Computed values

[r2SCAN] RuCo3Rh8Mo4 [Cm, No. 8]: energy of formation = -0.2 eV/atom
[r2SCAN] Ru2Sr2O7 [Fd-3m, No. 227]: energy of formation = -1.9 eV/atom